Calculations on MnC4H4O4·4H2O in P-1 with r²SCAN+U+rVV10 and HSE06 yield a high-frequency dielectric constant of 2.44, an ionic part of the relative permittivity of 2.37, a real part of the refractive index of 1.56, a Δn of 0.152, an electronic zero-frequency reflectivity R(0) of 0.048 and an electronic contribution to the polarizability of 15.8 Å³ per formula unit.